{"compound": "Ba-Ni compound BaNi3", "space_group": "R-3m", "system": "(11-20) surface, d_slab = 10.2 Å", "method": "HISS", "remark": "doubtful: it includes the strain energy of another functional's geometry", "specific surface energy [J/m²]": 1.02}
{"compound": "Rb3Np3VS8", "space_group": "R-3m", "method": "r²SCAN+rVV10", "hole effective mass in the ab plane [m_e]": 3.9, "hole effective mass along the c axis [m_e]": 43}
{"compound": "Nb-Fe-Ru-Pt compound NbFeRuPt", "space_group": "Pmmm", "method": "r2SCAN", "electric field gradient Vzz at Nb [×10²¹ V/m²]": 0.96, "magnitude of e²qQ/h at the Nb site [MHz]": 7.44, "highest nuclear quadrupole resonance frequency of niobium [MHz]": 1.24, "electric field gradient Vzz at Fe [×10²¹ V/m²]": 6.11, "η of the EFG at Fe": 0.42}
{"compound": "C2H12FeN10O6", "space_group": "P-1", "method": "r²SCAN+rVV10", "elastic constant C11 [GPa]": 60.1, "elastic constant C12 [GPa]": 25.9, "elastic constant C13 [GPa]": 31.0, "elastic constant C22 [GPa]": 26.9, "elastic constant C23 [GPa]": 22.8, "elastic constant C33 [GPa]": 104}
{"compound": "(1 1 0) AgO8RhS2 surface", "space_group": "C2/m", "system": "top layer half a layer of O, then S, half a layer of O and 2 O", "method": "r2SCAN", "outward displacement of the outermost O atoms relative to the slab centre [Å]": -0.17}
{"compound": "LiTaO3(11−20) (lithium niobate structure)/Co(0001) interface", "method": "r²SCAN+rVV10", "separation between the metal and substrate slabs [Å]": 1.51}
{"compound": "Y-Sc-Mg compound Y3ScMg12", "space_group": "P4/mmm", "method": "r2SCAN", "interband contribution to ε2 at 0.5 eV": 67, "interband contribution to ε2 at 0.75 eV": 48, "interband contribution to ε2 at 1 eV": 27, "interband contribution to ε2 at 1.25 eV": 17, "interband contribution to ε2 at 1.5 eV": 12, "interband contribution to ε2 at 2 eV": 9.9}
{"compound": "O9Y4", "space_group": "P2/m", "method": "r²SCAN+rVV10", "magnetization M [Bohr magnetons per atom]": 0.00}
{"compound": "CaRuO4", "space_group": "Pbcn", "method": "r2SCAN", "shear modulus of elasticity [GPa]": 22, "Young's modulus (Y) [GPa]": 61}
{"compound": "Cd5Hg2STe6", "space_group": "Cm", "system": "-2.4% (001) biaxial strain", "method": "PBEsol", "elastic strain energy [meV/atom]": 6.619, "average of the two in-plane principal stresses (tension taken as positive) [GPa]": -1.317}
{"compound": "neodymium osmium oxide Nd2OsO5", "space_group": "I4/m", "method": "r2SCAN", "remark": "4f levels left out", "ΔE_hull [meV/atom]": 0.0, "calculated density [g/cm³]": 8.03, "non-4f contribution to the total magnetic moment [μB per formula unit]": 0.00, "formation energy with SOC [eV/atom]": -2.768}
{"compound": "hexagonal GaTe", "space_group": "P63/mmc", "system": "[11-20], [1-100] shear strain component = +5.4%", "method": "r²SCAN+D3(BJ)", "min. optical phonon freq. at Γ (imag. as negative) [cm-1]": 14.87}
{"compound": "potassium rhodium oxide KRhO2", "space_group": "R-3m", "method": "r2SCAN", "volume [Å³ per atom]": 12.6}
{"compound": "Ca-Sc-Pt-Al compound CaScPt2Al", "space_group": "I-4m2", "method": "r2SCAN", "compression modulus [GPa]": 103}
{"compound": "Li3SbO4", "space_group": "P2/c", "system": "Ni on Li's site, site 2e at 0 0.65 0.25", "method": "HSE06", "ε(2+/+) − Ev [eV]": 0.78, "Ec − ε(2+/+) [eV]": 4.37, "ε(+/0) − Ev [eV]": 4.96, "Ec − ε(+/0) [eV]": 0.18}
{"compound": "La3BiTe3", "space_group": "R-3", "system": "electrons", "method": "r²SCAN + SOC", "remark": "The undoped crystal's own electrons and holes change the coefficient by 10 μV/K or more up to 10¹⁹ per cm³ at 600 K and up to 10²⁰ at 900 K, and the second set's often at heavier doping and lower temperature too. Those values hang on the gap, and on giving electrons and holes the same relaxation time. r2SCAN usually makes a gap too narrow. HSE06 gives these bands a gap of 0.49 eV", "Seebeck coefficient α for a doping density of 1e+18/cm³ at 600 K [uV/K]": -164, "Seebeck coefficient α for a doping density of 1e+19/cm³ at 600 K [uV/K]": -336, "Seebeck coefficient α for a doping density of 1e+20/cm³ at 600 K [uV/K]": -188, "Seebeck coefficient α for a doping density of 1e+21/cm³ at 600 K [uV/K]": -64}
{"compound": "C10H12CoN6O6", "space_group": "C2/c", "method": "r²SCAN+rVV10", "hole effective mass along [010] [m_e]": 46}
{"compound": "potassium cerium actinium oxide K2CeAcO4", "space_group": "P2/m", "method": "r²SCAN+U", "ΔE_hull [meV/atom]": 10, "calculated density [g/cm³]": 5.54}
{"compound": "KRuAsO6", "space_group": "P312", "method": "r2SCAN", "hole effective mass in the ab plane [m_e]": 1.4, "hole effective mass along the c axis [m_e]": 8.0}
{"compound": "Ba2O6SeSr", "space_group": "Fm-3m", "system": "interstitial H atom (H_{i}), at the defect's most favorable μ limit", "method": "r²SCAN with HSE06 band edges", "remark": "further charges may be stable", "defect formation energy with EF halfway between the VBM and CBM [eV]": 1.81}
{"compound": "Hf-Zr-Ni compound Hf2ZrNi9", "space_group": "P63/mmc", "system": "(10-11) surface, without spin polarization", "method": "r2SCAN", "work function Φ [eV]": 4.49}
{"compound": "NiO24P6V5", "space_group": "P1", "method": "r²SCAN+U", "elastic constant C24 [GPa]": -12.7, "elastic constant C25 [GPa]": 4.6, "elastic constant C26 [GPa]": -33.1, "elastic constant C34 [GPa]": -12.3, "elastic constant C35 [GPa]": -19.5, "elastic constant C36 [GPa]": -3.6}
{"compound": "SrMo2O4(AsO4)2", "space_group": "P21/c", "system": "at 300 K", "method": "r2SCAN", "κ_lat (a axis) [W/(m·K)]": 2.1, "b-axis lattice thermal conductivity [W/(m·K)]": 1.1, "κph ∥ c [W/(m·K)]": 1.4}
{"compound": "C3N6Y2", "space_group": "C2/m", "method": "optB88-vdW", "volume [Å³ per atom]": 12.8}
{"compound": "radium lutetium molybdenum oxide Ra2LuMoO6", "space_group": "Immm", "method": "r²SCAN+U", "Neel temperature [K]": 7.3, "T_ord (mean field) [K]": 10, "paramagnetic Curie–Weiss temperature [K]": -15, "energy width of the spin-wave spectrum [meV]": 6.5, "speed of the fastest magnons [km/s]": 5.4, "lowest magnon velocity [km/s]": 1.2}
{"compound": "platinum tin sulfide PtSnS", "space_group": "Pca21", "system": "(0 1 0) surface, top layer S, then Pt, from the bulk band edges", "method": "HSE06", "surface IP [eV]": 6.05}
{"compound": "Cd3HgSb4As4", "space_group": "R3m", "system": "+4.5% biaxial strain in the (0001) plane, other dimensions held", "method": "PBEsol", "min. optical phonon freq. at Γ (imag. as negative) [cm-1]": 29.88}
{"compound": "YLuCo4Ge4", "space_group": "Cmmm", "method": "LDA", "E_f [eV/atom]": -0.70}
{"compound": "NiRhBO5", "space_group": "P-1", "method": "r²SCAN+U", "elastic constant C11 [GPa]": 333, "elastic constant C12 [GPa]": 129, "elastic constant C13 [GPa]": 92.1, "elastic constant C22 [GPa]": 308, "elastic constant C23 [GPa]": 121, "elastic constant C33 [GPa]": 279}
{"compound": "W2MoAl", "space_group": "P42/mmc", "method": "r2SCAN", "density of states at the Fermi level with spin-orbit coupling [per eV per atom]": 0.40}
{"compound": "BaAg2AuBr8", "space_group": "P-1", "method": "r²SCAN+rVV10", "density of states at the Fermi level [per eV per atom]": 0.29}
{"compound": "CrTa17N9", "space_group": "P1", "system": "(1-11) surface", "method": "r2SCAN", "specific surface energy [J/m²]": 3.01}